Simulation summary

When rhombohedral HfO6SiSn2 (R3) (-2% (0001) biaxial strain) is calculated with rVV10, the min. optical phonon freq. at Γ (imag. as negative) is 112.0 cm-1.
We ran r2SCAN on tetragonal Co2GeLa2Si (P4mm) and found that its min. optical phonon freq. at Γ (imag. as negative) is 92.41 cm-1.
When cubic InLaScZn (F-43m) is calculated with PBEsol, the min. optical phonon freq. at Γ (imag. as negative) is 96.23 cm-1, the e-ph coupling constant is 0.435 and the electronic MFP λe (T = 300 K) is 3.312 nm.
When Lu4Se5S (P-1) is calculated with PBEsol, the min. optical phonon freq. at Γ (imag. as negative) is 63.02 cm-1.